crystal & space group & theory & bulk elastic modulus [GPa] \\
\hline
AuGePSe & R3m, #160 & PET-OMat-S (machine-learned potential) & 59 \\